Calculated properties

formula; symmetry; case; functional; remark; midgap formation energy [eV]
monoclinic F₇SnY; No. 14; S incorporated on the F sublattice, 4e (0.02, 0.74, 0.95), under optimal growth conditions for forming this defect; r2SCAN with HSE06 band edges; further charges may be stable; 2.23
CdZnSe2; R3m; Li on Cd's site, in the growth that favours it most; r2SCAN+rVV10 with HSE06 band edges; -; 0.10
β-CN₂Sr; -; La incorporated on the Sr sublattice, at the allowed chemical potentials that minimize its formation energy; r2SCAN with HSE06 band edges; further charges may be stable; -0.48
monoclinic AsCdPSi; No. 9; Li incorporated on the Cd sublattice, at the allowed chemical potentials that minimize its formation energy; r2SCAN with HSE06 band edges; -; 0.12
rock salt NSc; No. 225; H interstitial defect, at the allowed chemical potentials that minimize its formation energy; r2SCAN with HSE06 band edges; -; 1.19
AgMg2InTe4; I-42m; Mg on Ag's site, in the growth that favours it most; r2SCAN+rVV10 with HSE06 band edges; further charges may be stable; 0.14
GeP2; Pbam; S on P's site, site 4g at 0.16 0.3 0, in the growth that favours it most; r2SCAN+rVV10 with HSE06 band edges; -; 0.67
trigonal Br₇Nb₃S; No. 156; Br monovacancy, defect at 3d (0.5, 0.5, 0.23), synthesis conditions under which it forms most readily; r2SCAN+rVV10 with HSE06 band edges; further charges may be stable; 1.28
MgP4; P21/c; S on P's site, site 4e at 0.25 0.21 0.75, in the growth that favours it most; r2SCAN with HSE06 band edges; -; 1.30
orthorhombic N₂S₃Y₄; No. 58; Er incorporated on the Y sublattice, at (0.21, 0.44, 0), Wyckoff 4g, synthesis conditions most conducive to this defect; r2SCAN with HSE06 band edges; -; 0.17
LaS2; Pnma; As on S's site, site 4c at 0.39 0.25 0.14, in the growth that favours it most; r2SCAN with HSE06 band edges; further charges may be stable; 0.88
rhombohedral B₂BaO₆Zr; No. 148; O monovacancy, at the allowed chemical potentials that minimize its formation energy; r2SCAN with HSE06 band edges; further charges may be stable; 1.43
triclinic Cu₂S₃SeSnZn; No. 1; Sb incorporated on the Sn sublattice, at the allowed chemical potentials that minimize its formation energy; r2SCAN with HSE06 band edges; -; 0.93
rhombohedral CdK₂O₆Se₂; No. 166; O self-interstitial, at the allowed chemical potentials that minimize its formation energy; r2SCAN with HSE06 band edges; further charges may be stable; 1.87
hexagonal Rb₃Sb; No. 194; Rb self-interstitial, at the allowed chemical potentials that minimize its formation energy; r2SCAN+rVV10 with HSE06 band edges; -; -0.41
tetragonal Ga₂MgN₄Si; No. 121; O incorporated on the N sublattice, at the allowed chemical potentials that minimize its formation energy; r2SCAN with HSE06 band edges; further charges may be stable; 0.44
monoclinic P₂S₆SbTl; No. 4; N incorporated on the S sublattice, lattice site 2a (0.17 0.41 0.52), growth environment most favourable for its incorporation; r2SCAN+rVV10 with HSE06 band edges; further charges may be stable; 1.30
cubic Se₇TeZn₈; No. 216; antisite Se on the Zn sublattice, 16e (0.13, 0.13, 0.13), under optimal growth conditions for forming this defect; r2SCAN with HSE06 band edges; -; 2.59
InAl3N4; Cm; interstitial N, in equilibrium with the phases into which the crystal would decompose; r2SCAN with HSE06 band edges; -; 3.50
clinopyroxene CaGe₂O₆Zn; No. 15; La incorporated on the Ca sublattice, at the allowed chemical potentials that minimize its formation energy; r2SCAN with HSE06 band edges; -; -0.42
monoclinic BaGa₂O₈Si₂; No. 15; Al incorporated on the Si sublattice, 8f site at (0.14, 0.07, 0.9), most favorable growth conditions for the defect; r2SCAN with HSE06 band edges; further charges may be stable; 0.98
monoclinic AgO₅PSn; No. 15; O self-interstitial, at the chemical potentials of the host's decomposition phases; r2SCAN with HSE06 band edges; further charges may be stable; 3.21
Ba2SrSeO6; Fm-3m; O vacancy, in the growth that favours it most; r2SCAN with HSE06 band edges; further charges may be stable; 2.09
trigonal AlGeO₃; No. 162; Al monovacancy, at the allowed chemical potentials that minimize its formation energy; r2SCAN with HSE06 band edges; -; 6.52
monoclinic LuO₄Y; No. 8; N incorporated on the O sublattice, Wyckoff position 2a at (0.59, 0, 0.78), chemical potentials set by the host's decomposition phases; r2SCAN with HSE06 band edges; further charges may be stable; 4.17
antifluorite CMg₂; -; Ni incorporated on the Mg sublattice, at the allowed chemical potentials that minimize its formation energy; r2SCAN with HSE06 band edges; further charges may be stable; 2.04
trigonal AgGaP₂Se₆; No. 163; Cl incorporated on the Se sublattice, at the allowed chemical potentials that minimize its formation energy; r2SCAN+rVV10 with HSE06 band edges; further charges may be stable; 0.84
orthorhombic Ca₄MgN₆Si₂; No. 70; Li incorporated on the Ca sublattice, at (0.12, 0.12, 0.47), Wyckoff 16g, synthesis conditions most conducive to this defect; r2SCAN with HSE06 band edges; further charges may be stable; 0.82
Ba2Sc2(B2O5)(BO3)2; C2/c; K on Ba's site, in the growth that favours it most; r2SCAN with HSE06 band edges; further charges may be stable; -0.06
Mg2GeSiN4; Pmn21; Al on Si's site, in the growth that favours it most; r2SCAN with HSE06 band edges; further charges may be stable; 0.46
cubic Al₃InSb₄; No. 215; antisite Al on the In sublattice, at the allowed chemical potentials that minimize its formation energy; r2SCAN+rVV10 with HSE06 band edges; -; -0.04
orthorhombic CdCu₂GeS₂Se₂; No. 42; F incorporated on the Se sublattice, at the allowed chemical potentials that minimize its formation energy; r2SCAN with HSE06 band edges; -; 1.17